First-principles data

Within r2SCAN, Sn4 Ti6 Zr1 [R-3m, no. 166] (+2% biaxial strain parallel to (0001)) is found to have a DOS near EF (about ±0.4 eV) of 1.011 states/eV per atom, an E_strain of 10.41 meV/atom and an average in-plane normal stress (+ tensile, − compressive) of 4.282 GPa.